First-principles data

r2SCAN+D4 gives germanium disulfide (P4_2/nmc) a unit cell volume (Z = 2) of 134.1 Å³.